First-principles data

1. NiAs-type TiAs (space group P63/mmc): PET-OMAD-S (machine-learned potential) shear modulus (Hill average) 54.99 GPa, Young's modulus (Hill average) 142.6 GPa, elastic constant C11 168.8 GPa, elastic constant C12 57.12 GPa, elastic constant C13 126.0 GPa, elastic constant C33 176.3 GPa
2. HfInCsF₆ (space group P3m1): HSE06 formation energy -3.26 eV/atom
3. Hf2ReCu (space group Fm-3m), (110) surface: r²SCAN+rVV10 work function 4.32 eV
4. TiHfTe (space group P4/nmm): r²SCAN+rVV10 magnetic moment 0.00 μB/atom